First-principles data

- TaLa₆O₁₂ (R-3), Vac_{La}× defect, 38-atom supercell, referenced to the pure elements: HSE06 hybrid DFT (remark: doubtful: it includes the strain energy of another functional's geometry) defect formation energy 16.1 eV